First-principles data

crystal  symmetry  method  result
Al1 Au1 Zr1  Imma, #74  EAM (force field)  unit cell volume (12 atoms) 231.4 Å³
Ba5SrTiO8  Immm  HSE06  unit cell volume 583.3 Å³; number of atoms in the cell 30
Ag1 Sc1 Y2  P4/mmm, #123  PBEsol  unit cell volume 101.2 Å³; number of formula units Z 1
Au2 Cd2 La1  I4/mmm, #139  SOGGA  unit cell volume (10 atoms) 224.5 Å³
La3Ni2Ga2  Pbcm  r²SCAN  unit cell volume (Z = 4) 626.1 Å³
SrPd2In  Pmma  r²SCAN  unit cell volume (8 atoms) 182.6 Å³; volume per atom 22.82 Å³
B2 RuGa  Pm-3m  PBE  unit cell volume 27.79 Å³; number of atoms in the cell 2
Mg2Au2Ga  Immm  r²SCAN  unit cell volume (Z = 2) 187.2 Å³
Mn3 P3 Sc1  P2₁/m, #11  r²SCAN+rVV10  unit cell volume (Z = 2) 223.9 Å³
Ca2Mg5Si8O22(OH)2  C2/m  HSE06+D3  unit cell volume 884.0 Å³; number of formula units Z 2
C4 Hf1 Mo3  Cmmm, #65  HISS  unit cell volume 167.6 Å³; number of formula units Z 2
F6 Mn1 Tc1  P2/c, #13  r²SCAN  unit cell volume (Z = 2) 215.5 Å³
α-quartz GeO₂  P3₁21, #152  B3LYP  unit cell volume (Z = 3) 131.0 Å³
Mo5 O16 Pa1  P2, #3  r²SCAN+U  unit cell volume 295.7 Å³; number of atoms in the cell 22
Mo2 Nb2 S10 W1  Cm, #8  r²SCAN+D3(BJ)  unit cell volume (30 atoms) 550.3 Å³
NaLiCuF6  P312  SevenNet-0 (machine-learned potential)  unit cell volume (Z = 1) 111.1 Å³
C2 Nb1 Si1  P-4m2, #115  PBE  unit cell volume (Z = 1) 49.96 Å³
Al1 Ni1 Pd1 Ti1  P-6m2, #187  EAM (force field)  unit cell volume (8 atoms) 129.6 Å³
In2 Pb1  Fm-3m, #225  PBE  unit cell volume (12 atoms) 405.8 Å³
double perovskite Ba₂YbTaO₆  -  r²SCAN  unit cell volume (40 atoms) 592.4 Å³; volume per atom 14.81 Å³
As1 I6 K1 Li2  R-3, #148  HSE06  unit cell volume (hexagonal axes) 1173 Å³; number of atoms in the cell 30
AgAlTe2  Pmc21  r²SCAN  unit cell volume (Z = 2) 245.8 Å³; volume per atom 30.73 Å³
Br2 Fe1  P-3m1, #164  optB86b-vdW  unit cell volume 72.24 Å³; number of atoms in the cell 3
P1 Rh1 Te1  Pbca, #61  r²SCAN  unit cell volume (24 atoms) 456.7 Å³